tetragonal Au1 Bi1 O1 Te1 [P4/nmm, no. 129] by r2SCAN -> bismuth electric field gradient (EFG) asymmetry parameter 0.00, O-site V_zz -1.59 ×10²¹ V/m², oxygen electric field gradient (EFG) asymmetry parameter 0.00
orthorhombic Ba1 Ge1 Sr2 [Cmcm, no. 63] by r2SCAN -> germanium electric field gradient (EFG) asymmetry parameter 0.54
hexagonal Au1 Cu1 La1 [P-6m2, no. 187] by r2SCAN -> lanthanum electric field gradient (EFG) asymmetry parameter 0.00, Cu-site V_zz 6.89 ×10²¹ V/m², copper electric field gradient (EFG) asymmetry parameter 0.00
tetragonal Hf1 Ir1 Ni1 Zn1 [I-4m2, no. 119] by r2SCAN -> hafnium electric field gradient (EFG) asymmetry parameter 0.00, Ni-site V_zz -0.63 ×10²¹ V/m², nickel electric field gradient (EFG) asymmetry parameter 0.00
rhombohedral Ca1 Cu3 Mn1 O12 Ru3 [R-3, no. 148] by r2SCAN+U -> manganese electric field gradient (EFG) asymmetry parameter 0.00, magnitude of the Mn quadrupole coupling constant 4.34 MHz, highest NQR transition frequency for Mn 1.30 MHz, Ru-site V_zz 2.85 ×10²¹ V/m², ruthenium electric field gradient (EFG) asymmetry parameter 0.66, magnitude of the Ru quadrupole coupling constant 31.7 MHz
tetragonal Al4 Ir3 Pd1 [P4/mmm, no. 123] by r2SCAN -> palladium electric field gradient (EFG) asymmetry parameter 0.00, magnitude of the Pd quadrupole coupling constant 5.47 MHz, highest NQR transition frequency for Pd 1.64 MHz, Al-site V_zz -0.54 ×10²¹ V/m², aluminum electric field gradient (EFG) asymmetry parameter 0.95
cubic P12 Ru4 Th1 [Im-3, no. 204] by r2SCAN -> phosphorus electric field gradient (EFG) asymmetry parameter 0.40
tetragonal Au2 Si2 Th1 [I4/mmm, no. 139] by r2SCAN -> thorium electric field gradient (EFG) asymmetry parameter 0.00, silicon electric field gradient (EFG) asymmetry parameter 0.00
monoclinic Ba1 Ca2 Sr4 [C2/m, no. 12] by r2SCAN -> barium electric field gradient (EFG) asymmetry parameter 0.26, calcium electric field gradient (EFG) asymmetry parameter 0.24
cubic Co1 Ir3 [Pm-3m, no. 221] by r2SCAN -> cobalt electric field gradient (EFG) asymmetry parameter 0.00, magnitude of the Co quadrupole coupling constant 5.01 MHz
tetragonal Au1 Hf2 Ti1 [P4/mmm, no. 123] by r2SCAN -> hafnium electric field gradient (EFG) asymmetry parameter 0.00, Ti-site V_zz 1.06 ×10²¹ V/m², titanium electric field gradient (EFG) asymmetry parameter 0.00
tetragonal B2 C1 Ir2 Np1 [I4/mmm, no. 139] by r2SCAN -> boron electric field gradient (EFG) asymmetry parameter 0.05, carbon electric field gradient (EFG) asymmetry parameter 0.09
tetragonal Hf2 Mn1 Pt1 [P4/mmm, no. 123] by r2SCAN -> hafnium electric field gradient (EFG) asymmetry parameter 0.00, Mn-site V_zz 1.85 ×10²¹ V/m², manganese electric field gradient (EFG) asymmetry parameter 0.00
cubic B3 H12 Np1 [Fm-3c, no. 226] by r2SCAN -> hydrogen electric field gradient (EFG) asymmetry parameter 0.22, magnitude of the H quadrupole coupling constant 0.117 MHz, highest NQR transition frequency for H 0.094 MHz
Rb4LiMn3Br12 [Im-3m] by r2SCAN+U+rVV10 -> manganese electric field gradient (EFG) asymmetry parameter 0.00, magnitude of the Mn quadrupole coupling constant 21.5 MHz, highest NQR transition frequency for Mn 6.45 MHz
Rb2LiYbF6 [Fm-3m] by r2SCAN -> fluorine electric field gradient (EFG) asymmetry parameter 0.09